crystal, symmetry, functional, remark, magnetic moment [μB per formula unit]
RbNa2VO4, "I-42m, no. 121", r2SCAN, -, 0.00
orthorhombic SrNbO3, -, r2SCAN+rVV10, -, 0.00
hexagonal gadolinium oxide, -, PBEsol, other calculations of this phase find no net moment, 14.0
BaMn3Se4, P3121, r2SCAN, -, 0.00
AgPbH2Cl8, "P-1, no. 2", r2SCAN+rVV10, -, 0.00
Lu2GeTe, "R-3m, no. 166", r2SCAN+rVV10, -, 0.00
Pr2MgGeO6, "R-3, no. 148", HSE06, 4f moments left out, 0.00
Re5Al8, "I4/m, no. 87", r2SCAN, -, 0.00
Cs4Ge3Br12, "R-3m, no. 166", r2SCAN+rVV10, -, 0.00
NbMnSi, Pnma, r2SCAN, -, 2.12
IrSeI, F-43m, r2SCAN, -, 0.00
Cd4BeO5, I41/amd, r2SCAN, -, 0.00
Sr2Fe3As4, "Ccce, no. 68", r2SCAN, -, 2.42
CoRuO4, "Cmmm, no. 65", r2SCAN, -, 0.00
Fe4TlSb12, Im-3, r2SCAN, -, 0.00
CaFe4O6, "Cmcm, no. 63", r2SCAN, -, 0.00
Co2Si, Fm-3m, r2SCAN, doubtful; other calculations of this phase find no net moment, 0.79
NaCoF4, Cmmm, SCAN, another spin order may be lower, 4.00
CsFeF6, "R-3m, no. 166", r2SCAN, another spin order may be lower, 3.00
TlFe3(SO4)2(OH)6, "R-3m, no. 166", r2SCAN+U, the magnetic order is undecided, 5.00
CsGdFeO3, "P21/m, no. 11", r2SCAN+U, -, 0.00
MnCo2Ni5, Cmmm, PBEsol, another spin order may be lower, 9.15
Ba4Bi2S, "I-42d, no. 122", PBE, -, 0.00
CaZnMn3Si5O15, "P-1, no. 2", r2SCAN+U, -, 0.00